Computed values

| Compound | Space group | Functional | Remark | Result |
|---|---|---|---|---|
| La₂GaSe | Cmcm | r²SCAN | - | magnetic moment 0.00 μB/formula unit |
| KLaBiScO₆ | Pc | r²SCAN | - | magnetic moment 0.00 μB/formula unit |
| IrCo₃Ag₃Cu | P4̄m2 | LDA | another spin order may be lower | net magnetic moment 5.77 μB/formula unit |
| Hf₂OsSi₂ | C2/m | r²SCAN | - | magnetic moment 0.00 μB per formula unit |